Simulation summary

1. orthorhombic BaYNiS3 (space group Cmcm): r2SCAN formation energy relative to the convex hull 36 meV atom⁻¹, cohesive energy per atom 5.19 eV atom⁻¹, DOS(EF) 0.21 per eV per atom, γ_band 3.06 mJ/(mol K²), mass density 4.60 g cm⁻³
2. orthorhombic LiAgCu4Ga2S8 (space group Amm2): PBEsol+DMFT (remark: doubtful: the k-mesh, or the interpolation on it, may be too coarse) electronic specific-heat coefficient γ 23.12 mJ/(mol K²)
3. Ti4In, (010) surface slab, ~8 Å thick ({001} of the parent tetragonal lattice): PBEsol+DMFT electronic specific-heat coefficient γ 34.595 mJ/(mol K²)
4. monoclinic Co6PtNi (space group C2/m), uniaxial [100] strain of -1.2%: PBEsol+DMFT electronic specific-heat coefficient γ 122.16 mJ/(mol K²)